Computed values

Task: estimate the PBEsol+DMFT result for Sn2TiTe6 in R-3.
Answer: Sommerfeld parameter γ 17.199 mJ/(mol K²)

Q: What does PBEsol+DMFT give for Co4IrAl in F-43m?
A: The Sommerfeld parameter γ is 109.98 mJ/(mol K²).

Q: What does DFT-r2SCAN give for NbPd4Pt4 in I4/mmm?
A: The E_above_hull is 0.0 meV atom⁻¹, the E_coh is 5.44 eV atom⁻¹, the electronic density of states at the Fermi level N(EF) is 0.95 per eV per atom, the bare electronic specific heat coefficient γ is 20.16 mJ/(mol K²), the mass per unit volume is 15.7 g cm⁻³ and the formation energy with SOC is -0.362 eV atom⁻¹.

Task: estimate the DFT-r2SCAN result for AlFe4VSi2 in R-3m.
Answer: phonon entropy at 50 K 2.4 J/(mol K), phonon entropy at 100 K 20.0 J/(mol K), phonon entropy at 200 K 85.6 J/(mol K), phonon entropy at 298 K 145.6 J/(mol K), phonon entropy at 600 K 272.0 J/(mol K) and phonon entropy at 1000 K 370.4 J/(mol K)

Q: What does r2SCAN+U give for Ta2Mn4O9 in P-3c1?
A: The CV,m at 50 K is 46 J/(mol K), the CV,m at 100 K is 130 J/(mol K), the CV,m at 200 K is 242 J/(mol K), the CV,m at 298 K is 296 J/(mol K), the CV,m at 600 K is 350 J/(mol K) and the CV,m at 1000 K is 364 J/(mol K).

Q: What does DFT-r2SCAN give for Al2Zn4Sc3 in C2/m?
A: The E_above_hull is 6 meV atom⁻¹, the E_coh is 3.25 eV atom⁻¹, the electronic density of states at the Fermi level N(EF) is 0.54 per eV per atom, the bare electronic specific heat coefficient γ is 11.52 mJ/(mol K²) and the mass per unit volume is 4.73 g cm⁻³.

Task: estimate the DFT-r2SCAN result for MoNb in Imma.
Answer: min. optical phonon freq. at Γ (imag. as negative) 183.4 1/cm, average linear thermal expansion coefficient at 300 K 5.568 ppm/K, Grüneisen constant γ at 300 K 1.590, Cp at 300 K 47.58 J/(mol K) and third-law entropy at 298.15 K 58.44 J/(mol K)

Q: What does r2SCAN+rVV10 give for C16H12N2O2 in P-1?
A: The phonon entropy at 50 K is 32 J/(mol K), the phonon entropy at 100 K is 90 J/(mol K), the phonon entropy at 200 K is 186 J/(mol K), the phonon entropy at 298 K is 278 J/(mol K), the phonon entropy at 600 K is 547 J/(mol K) and the phonon entropy at 1000 K is 832 J/(mol K).

Q: What does DFT-r2SCAN give for GaNi6Ti in P4/mmm?
A: The E_above_hull is 0.0 meV atom⁻¹, the E_coh is 4.81 eV atom⁻¹, the electronic density of states at the Fermi level N(EF) is 0.59 per eV per atom, the bare electronic specific heat coefficient γ is 11.20 mJ/(mol K²) and the mass per unit volume is 8.70 g cm⁻³.

Task: estimate the DFT-r2SCAN result for Al5RuLa in P4/mmm.
Answer: E_above_hull 133 meV atom⁻¹, E_coh 4.50 eV atom⁻¹, electronic density of states at the Fermi level N(EF) 0.33 per eV per atom, bare electronic specific heat coefficient γ 5.46 mJ/(mol K²) and mass per unit volume 4.56 g cm⁻³

Q: What does DFT-r2SCAN give for GaCu6Y2 in P-3m1?
A: The E_above_hull is 70 meV atom⁻¹, the E_coh is 4.08 eV atom⁻¹, the electronic density of states at the Fermi level N(EF) is 0.42 per eV per atom, the bare electronic specific heat coefficient γ is 8.91 mJ/(mol K²) and the mass per unit volume is 7.35 g cm⁻³.

Q: What does DFT-r2SCAN give for InMg2Sr6 in Fmmm?
A: The E_above_hull is 36 meV atom⁻¹, the E_coh is 2.00 eV atom⁻¹, the electronic density of states at the Fermi level N(EF) is 0.86 per eV per atom, the bare electronic specific heat coefficient γ is 18.36 mJ/(mol K²) and the mass per unit volume is 3.00 g cm⁻³.

Task: estimate the DFT-r2SCAN result for Co5Ta3 in Cmcm.
Answer: E_above_hull 47 meV atom⁻¹, E_coh 6.05 eV atom⁻¹, electronic density of states at the Fermi level N(EF) 0.52 per eV per atom, bare electronic specific heat coefficient γ 9.84 mJ/(mol K²), mass per unit volume 13.06 g cm⁻³ and formation energy with SOC -0.117 eV atom⁻¹

Task: estimate the PBEsol+DMFT result for Ni2TeSe6 in P-31m.
Answer: Sommerfeld parameter γ 14.805 mJ/(mol K²)

Q: What does DFT-r2SCAN give for Cu7Mg6 in R-3m?
A: The E_above_hull is 16 meV atom⁻¹, the E_coh is 2.98 eV atom⁻¹, the electronic density of states at the Fermi level N(EF) is 0.36 per eV per atom, the bare electronic specific heat coefficient γ is 11.2 mJ/(mol K²) and the mass per unit volume is 4.99 g cm⁻³.

Task: estimate the DFT-r2SCAN result for Zr3CN2 in Immm.
Answer: CV,m at 50 K 11.4 J/(mol K), CV,m at 100 K 44.4 J/(mol K), CV,m at 200 K 92.4 J/(mol K), CV,m at 298 K 117.0 J/(mol K), CV,m at 600 K 139.8 J/(mol K) and CV,m at 1000 K 145.8 J/(mol K)